{"compound": "Pt1 Rh1 Sn1", "space_group": "P63/mmc", "method": "r2SCAN meta-GGA", "remark": "metallic, and in good metals electrons carry most of the heat", "bulk modulus divided by modulus of rigidity": 5.23, "longitudinal sound velocity v_L [km s⁻¹]": 4.22, "transverse sound velocity [km s⁻¹]": 1.65, "Debye sound velocity v_D [km s⁻¹]": 1.87, "Debye characteristic temperature [K]": 219, "minimum lattice thermal conductivity [W/mK]": 0.65}
{"compound": "ferroelectric LiNbO3", "method": "HSE06+D3", "calculated direct band gap [eV]": 5.25, "measured": "smallest direct gap = 3.8 eV (single crystal, optical absorption)"}